DFT results

Calculations on zinc blende AlN with AFQMC yield a unit cell volume (8 atoms) of 84.36 Å³.
With GGA-PBEsol, we obtain for AgCu2AsS4 in No. 42 a cell volume V of 611.3 Å³ and a number of atoms in the cell of 32.